First-principles data

C10H12Cl2N2Si in C2/c by r²SCAN+rVV10 -> mean Bader charge (N) -1.51 e, mean Bader charge (H) -0.02 e, mean Bader charge (Si) 2.94 e, mean Bader charge (C) 0.19 e, mean Bader charge (Cl) -0.78 e
AgPd2IrO6 in R3, no. 146 by r²SCAN+rVV10 -> density of states within about 0.2 eV of the Fermi level 0.561 states/eV per atom
SnTi4N2Se in P-6m2, no. 187 by r2SCAN -> field gradient Vzz (Sn) -28.5 ×10²¹ V/m², field gradient's asymmetry (Sn) 0.00, field gradient Vzz (N) -0.28 ×10²¹ V/m², field gradient's asymmetry (N) 0.00, quadrupole coupling size (N) 0.139 MHz, highest NQR line (N) 0.104 MHz
NbRaO3 in P6_3/mmc, no. 194 by r2SCAN -> largest atomic moment 0.27 μB, magnetisation 0.05 T, size of the spin polarisation at Fermi level 56 %, lead of parallel spins over the best other order 17 meV per magnetic atom
zinc-blende cadmium sulphide in F-43m, no. 216, Er(Cd) defect, in the growth that favours it most by r²SCAN with HSE06 band edges (remark: further charges may be stable) -> formation energy with Fermi level at valence band top (charge +1) -0.93 eV, formation energy with Fermi level at valence band top (charge 0) 1.15 eV
Be5MnTe6 in Cm, no. 8 by r2SCAN -> formation energy -0.5 eV/atom
HfTiPd in P4/nmm by r2SCAN -> nearest neighbours (Ti–Pd) 2.73 Å, nearest neighbours (Hf–Pd) 2.88 Å
L10 NiCo(100) surface in P4/mmm, no. 123 by r2SCAN -> work function 4.5 eV